Simulation summary

| Compound | Space group | Theory | Result |
|---|---|---|---|
| ordered Sr0.5Ca0.5NiP | No. 164 | r2SCAN | bare conduction-electron plasma energy E_p 4.55 eV; lowest of the three principal unscreened plasma energies 0.77 eV; energy of the lowest-lying plasmon 3.01 eV; transparency window width above the plasmon energy 0.00 eV; LSPR quality factor −ε′/ε″ (λ = 633 nm) 0.17; solar absorptance of an opaque sample 46 % |
| Sc3NbRu4 | No. 139 | r2SCAN | bare conduction-electron plasma energy E_p 5.69 eV; lowest of the three principal unscreened plasma energies 5.40 eV; energy of the lowest-lying plasmon 11.42 eV; solar absorptance of an opaque sample 44 %; luminous transmittance T_lum for a 10 nm thin film 20 %; hyperbolic window width 0.00 eV |
| Pd9Au2Zn | No. 123 | r2SCAN | bare conduction-electron plasma energy E_p 5.67 eV; lowest of the three principal unscreened plasma energies 5.29 eV; LSPR quality factor −ε′/ε″ (λ = 633 nm) 0.68; solar absorptance of an opaque sample 29 %; luminous transmittance T_lum for a 10 nm thin film 26 %; hyperbolic window width 0.00 eV |
| MoRhPt4 | No. 12 | r2SCAN | bare conduction-electron plasma energy E_p 4.57 eV; lowest of the three principal unscreened plasma energies 4.16 eV; LSPR quality factor −ε′/ε″ (λ = 633 nm) 0.31; solar absorptance of an opaque sample 27 %; luminous transmittance T_lum for a 10 nm thin film 9 %; hyperbolic window width 0.00 eV |
| Pd3Pt4Zn | No. 12 | r2SCAN | bare conduction-electron plasma energy E_p 5.67 eV; lowest of the three principal unscreened plasma energies 3.98 eV; LSPR quality factor −ε′/ε″ (λ = 633 nm) 0.85; solar absorptance of an opaque sample 25 %; luminous transmittance T_lum for a 10 nm thin film 22 %; mean interband ε″ (800–2500 nm) 51 |
| Y2Al3Sn | Pmm2 | r2SCAN | bare conduction-electron plasma energy E_p 3.81 eV; lowest of the three principal unscreened plasma energies 3.14 eV; energy of the lowest-lying plasmon 13.91 eV; LSPR quality factor −ε′/ε″ (λ = 633 nm) 0.03; solar absorptance of an opaque sample 46 %; luminous transmittance T_lum for a 10 nm thin film 21 % |
| Y2RuPt | No. 123 | r2SCAN | bare conduction-electron plasma energy E_p 4.05 eV; lowest of the three principal unscreened plasma energies 3.38 eV; energy of the lowest-lying plasmon 11.97 eV; LSPR quality factor −ε′/ε″ (λ = 633 nm) 0.27; solar absorptance of an opaque sample 39 %; luminous transmittance T_lum for a 10 nm thin film 31 % |
| C15 TiFe2 | - | r2SCAN | bare conduction-electron plasma energy E_p 4.04 eV; energy of the lowest-lying plasmon 9.51 eV; LSPR quality factor −ε′/ε″ (λ = 633 nm) 0.20; solar absorptance of an opaque sample 39 %; luminous transmittance T_lum for a 10 nm thin film 18 %; mean interband ε″ (800–2500 nm) 39 |
| Hf2NiIr3Si4 | No. 115 | r2SCAN | bare conduction-electron plasma energy E_p 3.80 eV; lowest of the three principal unscreened plasma energies 3.25 eV; energy of the lowest-lying plasmon 21.75 eV; solar absorptance of an opaque sample 46 %; luminous transmittance T_lum for a 10 nm thin film 29 %; hyperbolic window width 0.00 eV |
| BaMg2Si2 | No. 139 | r2SCAN | bare conduction-electron plasma energy E_p 1.98 eV; lowest of the three principal unscreened plasma energies 1.69 eV; energy of the lowest-lying plasmon 12.21 eV; solar absorptance of an opaque sample 55 %; luminous transmittance T_lum for a 10 nm thin film 23 %; hyperbolic window width 0.00 eV |
| Au2AgIn | No. 225 | r2SCAN | bare conduction-electron plasma energy E_p 8.49 eV; LSPR quality factor −ε′/ε″ (λ = 633 nm) 0.79; solar absorptance of an opaque sample 20 %; luminous transmittance T_lum for a 10 nm thin film 25 %; mean interband ε″ (800–2500 nm) 24 |
| Nb3InSn | No. 11 | r2SCAN | bare conduction-electron plasma energy E_p 3.79 eV; lowest of the three principal unscreened plasma energies 3.59 eV; energy of the lowest-lying plasmon 17.74 eV; solar absorptance of an opaque sample 44 %; luminous transmittance T_lum for a 10 nm thin film 20 %; hyperbolic window width 0.00 eV |
| Sc3Ir | Pnma | r2SCAN | bare conduction-electron plasma energy E_p 1.81 eV; lowest of the three principal unscreened plasma energies 1.71 eV; energy of the lowest-lying plasmon 11.98 eV; solar absorptance of an opaque sample 48 %; luminous transmittance T_lum for a 10 nm thin film 29 %; hyperbolic window width 0.00 eV |
| Sc3Hf4N8 | No. 12 | r2SCAN | bare conduction-electron plasma energy E_p 3.91 eV; lowest of the three principal unscreened plasma energies 3.60 eV; energy of the lowest-lying plasmon 1.48 eV; transparency window width above the plasmon energy 0.97 eV; solar absorptance of an opaque sample 64 %; luminous transmittance T_lum for a 10 nm thin film 73 % |
| MgTiNiIr | No. 216 | r2SCAN | bare conduction-electron plasma energy E_p 4.43 eV; energy of the lowest-lying plasmon 15.07 eV; solar absorptance of an opaque sample 45 %; luminous transmittance T_lum for a 10 nm thin film 27 %; mean interband ε″ (800–2500 nm) 32 |
| MgRh2Ga2 | P4/mbm | r2SCAN | bare conduction-electron plasma energy E_p 4.95 eV; lowest of the three principal unscreened plasma energies 4.73 eV; LSPR quality factor −ε′/ε″ (λ = 633 nm) 0.07; solar absorptance of an opaque sample 46 %; luminous transmittance T_lum for a 10 nm thin film 30 % |
| Sc6Ge2PS3 | No. 12 | r2SCAN | bare conduction-electron plasma energy E_p 3.42 eV; lowest of the three principal unscreened plasma energies 3.27 eV; energy of the lowest-lying plasmon 17.99 eV; solar absorptance of an opaque sample 58 %; luminous transmittance T_lum for a 10 nm thin film 36 %; hyperbolic window width 0.00 eV |
| YRhPd2Ga4 | No. 166 | r2SCAN | bare conduction-electron plasma energy E_p 4.68 eV; lowest of the three principal unscreened plasma energies 2.97 eV; energy of the lowest-lying plasmon 14.83 eV; LSPR quality factor −ε′/ε″ (λ = 633 nm) 0.24; solar absorptance of an opaque sample 41 %; luminous transmittance T_lum for a 10 nm thin film 33 % |
| HfBi2 | No. 140 | r2SCAN+rVV10 | bare conduction-electron plasma energy E_p 2.60 eV; lowest of the three principal unscreened plasma energies 2.29 eV; energy of the lowest-lying plasmon 16.93 eV; solar absorptance of an opaque sample 42 %; luminous transmittance T_lum for a 10 nm thin film 14 %; hyperbolic window width 0.00 eV |
| LaY3 | No. 187 | r2SCAN | bare conduction-electron plasma energy E_p 2.62 eV; lowest of the three principal unscreened plasma energies 2.25 eV; energy of the lowest-lying plasmon 11.28 eV; LSPR quality factor −ε′/ε″ (λ = 633 nm) 0.19; solar absorptance of an opaque sample 41 %; luminous transmittance T_lum for a 10 nm thin film 23 % |
| Y2NiIrAl | No. 44 | r2SCAN | bare conduction-electron plasma energy E_p 4.01 eV; lowest of the three principal unscreened plasma energies 2.53 eV; energy of the lowest-lying plasmon 14.03 eV; LSPR quality factor −ε′/ε″ (λ = 633 nm) 0.02; solar absorptance of an opaque sample 42 %; luminous transmittance T_lum for a 10 nm thin film 28 % |
| LaPt4ZnAl2 | No. 166 | r2SCAN | bare conduction-electron plasma energy E_p 4.99 eV; lowest of the three principal unscreened plasma energies 3.39 eV; energy of the lowest-lying plasmon 15.19 eV; LSPR quality factor −ε′/ε″ (λ = 633 nm) 0.56; solar absorptance of an opaque sample 35 %; luminous transmittance T_lum for a 10 nm thin film 26 % |
| YMgRh | P-62m | r2SCAN | bare conduction-electron plasma energy E_p 3.41 eV; lowest of the three principal unscreened plasma energies 3.35 eV; energy of the lowest-lying plasmon 11.74 eV; LSPR quality factor −ε′/ε″ (λ = 633 nm) 0.20; solar absorptance of an opaque sample 38 %; luminous transmittance T_lum for a 10 nm thin film 23 % |
| Sc3Ir7Si4 | No. 12 | r2SCAN | bare conduction-electron plasma energy E_p 2.63 eV; lowest of the three principal unscreened plasma energies 1.64 eV; energy of the lowest-lying plasmon 21.71 eV; solar absorptance of an opaque sample 45 %; luminous transmittance T_lum for a 10 nm thin film 22 %; hyperbolic window width 0.00 eV |
| SrIr4B4 | No. 86 | r2SCAN | bare conduction-electron plasma energy E_p 2.94 eV; lowest of the three principal unscreened plasma energies 1.74 eV; energy of the lowest-lying plasmon 19.14 eV; solar absorptance of an opaque sample 52 %; luminous transmittance T_lum for a 10 nm thin film 26 %; hyperbolic window width 0.08 eV |
| Sc5As4P | I4/m | r2SCAN | bare conduction-electron plasma energy E_p 2.63 eV; energy of the lowest-lying plasmon 0.63 eV; transparency window width above the plasmon energy 0.00 eV; solar absorptance of an opaque sample 58 %; luminous transmittance T_lum for a 10 nm thin film 31 %; hyperbolic window width 0.00 eV |
| Zr3Te | P4/mmm | r2SCAN | bare conduction-electron plasma energy E_p 3.84 eV; lowest of the three principal unscreened plasma energies 3.43 eV; energy of the lowest-lying plasmon 17.70 eV; solar absorptance of an opaque sample 45 %; luminous transmittance T_lum for a 10 nm thin film 24 %; hyperbolic window width 0.00 eV |
| Sc3Sn2 | P4/mbm | r2SCAN | bare conduction-electron plasma energy E_p 2.84 eV; lowest of the three principal unscreened plasma energies 1.88 eV; energy of the lowest-lying plasmon 14.20 eV; solar absorptance of an opaque sample 51 %; luminous transmittance T_lum for a 10 nm thin film 32 %; hyperbolic window width 0.00 eV |
| TiTaMn2 | Fm-3m | r2SCAN | bare conduction-electron plasma energy E_p 5.47 eV; energy of the lowest-lying plasmon 10.82 eV; solar absorptance of an opaque sample 44 %; luminous transmittance T_lum for a 10 nm thin film 14 %; mean interband ε″ (800–2500 nm) 17 |
| Hf4SnS8 | No. 166 | r2SCAN | bare conduction-electron plasma energy E_p 2.82 eV; lowest of the three principal unscreened plasma energies 0.51 eV; energy of the lowest-lying plasmon 1.34 eV; transparency window width above the plasmon energy 0.00 eV; solar absorptance of an opaque sample 68 %; luminous transmittance T_lum for a 10 nm thin film 77 % |
| FeNi3 | No. 187 | r2SCAN | bare conduction-electron plasma energy E_p 6.58 eV; lowest of the three principal unscreened plasma energies 5.57 eV; energy of the lowest-lying plasmon 9.83 eV; LSPR quality factor −ε′/ε″ (λ = 633 nm) 0.56; solar absorptance of an opaque sample 30 %; luminous transmittance T_lum for a 10 nm thin film 19 % |
| C14 Laves phase LuRe2 | - | r2SCAN | bare conduction-electron plasma energy E_p 4.23 eV; lowest of the three principal unscreened plasma energies 3.98 eV; energy of the lowest-lying plasmon 20.88 eV; LSPR quality factor −ε′/ε″ (λ = 633 nm) 0.13; solar absorptance of an opaque sample 37 %; luminous transmittance T_lum for a 10 nm thin film 17 % |